EuBiO2F in P21/m by r²SCAN -> volume of the conventional unit cell 185.4 Å³, number of atoms in the cell 10